A Nb-for-Hf substitution (NbHf) in Bi2 Ca1 Hf1 O6 [R3, no. 146] was studied in HSE06 hybrid DFT, where its (1+/1−) thermodynamic transition level above the valence band edge equals 3.27 eV, its (1+/1−) thermodynamic transition level below the conduction band edge equals 1.01 eV, its (1−/3−) thermodynamic transition level above the valence band edge equals 3.54 eV and its (1−/3−) thermodynamic transition level below the conduction band edge equals 0.75 eV.